{"compound": "VCuSi", "space_group": "Pnma", "method": "r²SCAN", "mean atomic volume [A^3/atom]": 12.7}